[PET-OMat-S (machine-learned potential)] HgAg2SiSe3Te in Cm, no. 8: conventional cell volume = 449.2 Å³, number of atoms in the cell = 16
[PBEsol] InZnHf2 in P4/mmm, no. 123: cell volume V = 76.08 Å³, number of formula units Z = 1
[PET-OMat-S (machine-learned potential)] In4NPSb2 in R3m, no. 160: volume of the unit cell (hexagonal axes) = 679.3 Å³, number of atoms in the cell = 24
[r2SCAN] Al3Au2NiHf3 in P-62m, no. 189: unit cell volume = 155.3 Å³, number of formula units Z = 1, volume per atom = 17.26 Å³